{"formula": "Sr2Rh4Ga3Sn", "sg": "P-4m2", "xc": "DFT (r2SCAN)", "bulk modulus B [GPa]": 102}
{"formula": "Cu2Au8Zn", "sg": "C2/m", "xc": "DFT (r2SCAN)", "N(EF) with SOC [per eV per atom]": 0.31}
{"formula": "Y3CuSnS7", "sg": "P63", "case": "electron transport", "xc": "r2SCAN with spin–orbit coupling", "largest ratio of power factor to scattering time at 300 K [×10¹⁰ W/(m K² s)]": 9.7, "largest ratio of power factor to scattering time at 600 K [×10¹⁰ W/(m K² s)]": 21, "largest ratio of power factor to scattering time at 900 K [×10¹⁰ W/(m K² s)]": 26}
{"formula": "cubic YPtSb(110)/cubic LiI(110) heterostructure, fit 2", "xc": "r2SCAN+rVV10 with HSE06 band edges", "band offset VBM(YPtSb) − VBM(LiI) [eV]": 2.64, "band offset CBM(YPtSb) − CBM(LiI) [eV]": -1.68}
{"formula": "2H-stannic sulfide", "case": "oxygen substituting for sulfur", "xc": "hybrid DFT (HSE06)", "(+2/0) thermodynamic transition level above the valence band edge [eV]": 0.14, "(+2/0) thermodynamic transition level below the conduction band edge [eV]": 2.18}
{"formula": "Ti2ZnN MAX phase", "case": "neutral titanium monovacancy, titanium-rich environment", "xc": "DFT (r2SCAN)", "E_form [eV]": 3.42}
{"formula": "C11H19ClNNbOSi", "sg": "P-1", "xc": "r2SCAN+rVV10", "bulk modulus B [GPa]": 10}
{"formula": "As2S3", "sg": "C2/m", "case": "holes", "xc": "HSE06 with spin–orbit coupling", "thermopower S with 1e+18 carriers/cm³ at 600 K [uV/K]": 691, "thermopower S with 1e+19 carriers/cm³ at 600 K [uV/K]": 493, "thermopower S with 1e+20 carriers/cm³ at 600 K [uV/K]": 298, "thermopower S with 1e+21 carriers/cm³ at 600 K [uV/K]": 116}
{"formula": "ScCl5", "sg": "P2/m", "xc": "r2SCAN+rVV10", "electron effective mass parallel to the layers [m0]": 0.90, "electron DOS mass mde [m0]": 2.3, "effective DOS Nc (T = 300 K) [cm^-3]": 8.6e+19, "energy separation to the next conduction band [eV]": 0.36, "hole effective mass [m0]": 14, "hole eff. mass (in-plane) [m0]": 12}
{"formula": "barium cadmium diphosphate (BaCdP2O7)", "sg": "P-1", "xc": "r2SCAN shifted to the HSE06 gap", "static index of refraction (electronic only)": 1.69, "high-frequency dielectric constant": 2.85, "RI at 589 nm": 1.70, "static electronic birefringence": 0.016, "birefringence (λ = 589 nm)": 0.017, "V-number": 69}
{"formula": "Sr4Cu3Al", "sg": "Pmm2", "xc": "DFT (r2SCAN)", "average Bader volume per Sr atom [Å³]": 24.3, "average Bader volume per Cu atom [Å³]": 35.0, "average Bader volume per Al atom [Å³]": 35.0}
{"formula": "Sr2CaSbO6", "sg": "C2/m", "xc": "DFT (r2SCAN)", "minimum Sb–O interatomic distance [angstrom]": 1.98, "minimum Ca–O interatomic distance [angstrom]": 2.27, "minimum Sr–O interatomic distance [angstrom]": 2.51}
{"formula": "SrAlGe3", "sg": "I4mm", "xc": "DFT (r2SCAN)", "reflectivity at 450 nm [%]": 56, "reflectivity at 550 nm [%]": 56, "reflectivity at 633 nm [%]": 47, "reflectivity at 650 nm [%]": 48}
{"formula": "Ta6Zr6PdPt3", "sg": "R3", "xc": "DFT (r2SCAN)", "mean density of states in a window of roughly ±0.4 eV centred on EF [states/eV per atom]": 0.653}
{"formula": "NaScSnO4", "sg": "P21/c", "case": "elements: metals", "xc": "DFT (r2SCAN)", "minimum site-exchange energy of two unlike atoms [eV]": -0.08}
{"formula": "AuLi3", "sg": "Pm-3m", "xc": "MACE-MPA-0 (machine-learned potential)", "min. optical phonon freq. at Γ (imag. as negative) [cm^-1]": 169.3}
{"formula": "Sr2NH", "sg": "R3m", "case": "on the lattice of Ba2NH", "xc": "mBJ", "calculated smallest valence-to-conduction band gap at the same k-point [eV]": 3.216}
{"formula": "CuIn2AsSe2", "sg": "I-4m2", "xc": "DFT (r2SCAN)", "remark": "doubtful", "lattice contribution to the c-axis thermal conductivity at 300 K [W/mK]": 5.931}
{"formula": "cubic BaS(100)/hexagonal SrAgP(10-12) heterostructure", "xc": "r2SCAN+rVV10 with HSE06 band edges", "band offset VBM(BaS) − VBM(SrAgP) [eV]": -2.84, "band offset CBM(BaS) − CBM(SrAgP) [eV]": -0.72}
{"formula": "Li3BiZn2O6", "sg": "C2/m", "xc": "DFT (r2SCAN)", "energy above the ground-state hull [meV atom⁻¹]": 18, "cohesive energy Ec [eV atom⁻¹]": 3.89, "ρ [g cm⁻³]": 6.29, "E_form (SOC) [eV atom⁻¹]": -1.606}
{"formula": "Sr2CoGe", "sg": "R3m", "xc": "hybrid DFT (HSE06)", "remark": "without LO-TO splitting", "highest-frequency Γ mode without LO–TO splitting [cm^-1]": 200}
{"formula": "Sc5TiZn6", "sg": "Cmmm", "case": "(100) face, Sc5TiZn6 termination above Sc5TiZn6", "xc": "DFT (r2SCAN)", "displacement of surface zinc atoms away from the middle of the slab [angstrom]": -0.09, "displacement of surface scandium atoms away from the middle of the slab [angstrom]": 0.05, "displacement of surface titanium atoms away from the middle of the slab [angstrom]": -0.27}
{"formula": "beta-trisilicon tetranitride", "sg": "P63/m", "case": "complex of phosphorus substituting for silicon and boron substituting for silicon", "xc": "hybrid DFT (HSE06)", "remark": "shallow levels aren't counted", "most positive stable net charge [e]": 1}
{"formula": "PrFeSi", "sg": "P4/nmm", "case": "(100) face, 4.0-Å-thick slab", "xc": "DFT (PBEsol)", "remark": "doubtful", "workfunction [eV]": 3.22}